First-principles data

Sr<sub>2</sub>GeI<sub>2</sub> (space group P2<sub>1</sub>/m, no. 11), temperature: 600, bands: hse06, carriers: electrons, doping: 19; strained cells' stresses (r²SCAN+rVV10); longitudinal modulus C<sub>L</sub> as entered in AMSET 48 GPa
LiTlPbO4 (space group Imma); strained cells' stresses (r²SCAN); longitudinal modulus C<sub>L</sub> as entered in AMSET 132 GPa
Au<sub>3</sub>InO<sub>6</sub> (space group C2/m, no. 12), temperature: 900, bands: hse06, carriers: electrons, doping: 19; strained cells' stresses (r²SCAN); longitudinal modulus C<sub>L</sub> as entered in AMSET 171 GPa
ZrI2 (space group Pmn21), temperature: 900, bands: hse06, carriers: holes, doping: 19; strained cells' stresses (r²SCAN); longitudinal modulus C<sub>L</sub> as entered in AMSET 32 GPa
wurtzite BeTe, temperature: 300, bands: hse06, carriers: holes, doping: 19; strained cells' stresses (r²SCAN); longitudinal modulus C<sub>L</sub> as entered in AMSET 116 GPa
PbSnS2 (space group Pmc21); strained cells' stresses (r²SCAN+rVV10); longitudinal modulus C<sub>L</sub> as entered in AMSET 65 GPa
Te<sub>8</sub>S (space group C2, no. 5), temperature: 600, bands: hse06, carriers: holes, doping: 19; strained cells' stresses (r²SCAN); longitudinal modulus C<sub>L</sub> as entered in AMSET 27 GPa
zincospiroffite (Zn<sub>2</sub>Te<sub>3</sub>O<sub>8</sub>); strained cells' stresses (r²SCAN); longitudinal modulus C<sub>L</sub> as entered in AMSET 75 GPa